Computed values

Formula & Space group & Method & Result \\
\hline
tetragonal InPd₅As & P4/mmm, No. 123 & r2SCAN-L & unit cell volume 115.9 Å³; number of formula units Z 1 \\
tetragonal EuIrGe₃ & I4mm, No. 107 & r2SCAN+D3 & unit-cell volume 193.8 Å³; number of atoms in the cell 10 \\
rhombohedral ZrFeNi₃Pd & R3m, No. 160 & DFT (PBEsol) & unit cell volume (hexagonal axes, 18 atoms) 238.6 Å³; volume per atom 13.26 Å³ \\
rhombohedral La₂C₆Sb & R-3m, No. 166 & r2SCAN+rVV10 & conventional cell volume (hexagonal axes, 27 atoms) 429.3 Å³; volume per atom 15.90 Å³ \\
monoclinic CdZn₃O₄ & Pm, No. 6 & BLYP & volume of the conventional unit cell 110.6 Å³; number of formula units Z 1 \\
rhombohedral LaScN₂ & R3m, No. 160 & DFT (PBEsol) & unit cell volume (hexagonal axes) 690.6 Å³; number of atoms in the cell 48; volume per atom 14.39 Å³ \\
cubic Sr₂ClF₃ & Pn-3m, No. 224 & PET-OMAD-S (machine-learned potential) & cell volume V 233.4 Å³; number of formula units Z 2 \\
orthorhombic Zn₂NCl & Pna2₁, No. 33 & DFT (r2SCAN) & unit-cell volume 269.8 Å³; number of atoms in the cell 16 \\
hexagonal Pt₂Pd₇ & P-62m, No. 189 & DFT (PBEsol) & unit cell volume (9 atoms) 133.5 Å³ \\
tetragonal Cd₂SiO₄ & I4/mmm, No. 139 & DFT (r2SCAN) & unit cell volume 147.1 Å³; number of formula units Z 2; volume per atom 10.51 Å³ \\
FeMo & Pm-3m & SevenNet-0 (machine-learned potential) & unit cell volume 26.54 Å³; number of formula units Z 1 \\
tetragonal Sc₂MgRe & P4/mmm, No. 123 & DFT (r2SCAN) & unit cell volume 82.60 Å³; number of atoms in the cell 4 \\
monoclinic Ba₂CrF₆ & P2₁/c, No. 14 & r2SCAN+U & unit cell volume (18 atoms) 311.8 Å³ \\
GdBi2O4Br & P4/mmm & r2SCAN+rVV10 & cell volume V 138.9 Å³; number of formula units Z 1; volume per atom 17.36 Å³ \\
monoclinic MgPt₂Ni & C2/m, No. 12 & SOGGA & volume of the unit cell (Z = 2) 109.8 Å³ \\
tetragonal Cu₂CdSiS₄ & I-42m, No. 121 & hybrid DFT (HSE06) & unit cell volume 310.8 Å³; number of formula units Z 2; volume per atom 19.42 Å³ \\